compound & symmetry & theory & result \\
\hline
CuSb2 & Pnnm & DFT (r2SCAN) & electrons per atom (filled shells, Cu 3d) 9.7; band centre from the Fermi level (filled shells, Cu 3d) -3.79 eV; electrons per atom (filled shells, Sb 5s) 1.8; band centre from the Fermi level (filled shells, Sb 5s) -9.23 eV; electrons per atom (filled shells, Sb 5p) 3.4; band centre from the Fermi level (filled shells, Sb 5p) -3.15 eV \\
NaLiUI6 & P-31c & r²SCAN+U & electrons per atom (filled shells, U 6d) 2.3; electrons per atom (filled shells, U 5f) 2.8; band centre from the valence band top (filled shells, U 5f) -0.77 eV; electrons per atom (filled shells, I 5p) 5.3; band centre from the valence band top (filled shells, I 5p) -1.37 eV \\